compound & space group & case & functional & remark & result \\
\hline
A-type La$_2$O$_3$ & - & V$_{O}$-N$_{O}$ associate & PBE0 & N_O–v_O(+6) has rearranged away from the named sites; N_O–v_O(+6) may not be converged; a level of N_O–v_O may be missing & transition level above valence band (+6/+4) 1.91 eV \\
Pt(110)/ZrS$_2$ monolayer contact & - & - & r²SCAN+rVV10 & the sheet didn't stay whole & unrelaxed work of separation 1.92 J/m²; spacing 1.98 Å; work function of the contact 5.40 eV; change of vacuum level on adding the sheet -0.0113 eV \\
Eu2PI & R-3m & - & r²SCAN+rVV10 & - & states at the Fermi level 0.41 per eV per atom \\
Ba$_2$(CO$_3$)F$_2$ & Pbcn & - & r²SCAN & - & energy above hull 9 meV/atom; cohesive energy 5.84 eV/atom; density 4.82 g/cm³ \\
SrCu$_6$As$_4$ & I4/mmm & (105) face & r²SCAN & - & surface energy 0.48 J/m2 \\
Mn$_3$Fe$_3$Si$_2$ & R3m & - & r²SCAN & - & states at the Fermi level 0.50 per eV per atom \\
Ni$_9$GeSb$_2$ & P4/mmm & -2% uniaxial strain along [001] & LDA & - & calculated band gap 0.00 eV \\
amorphous Si83H10N7 at 2.344 g/cm³ & - & - & r²SCAN+rVV10 & a learned potential made the glass; this method failed its lab check; its conductivities tend to be low & Allen-Feldman thermal conductivity at 300 K 0.694 W/(m K); thermal diffusivity at 300 K 0.393 mm²/s \\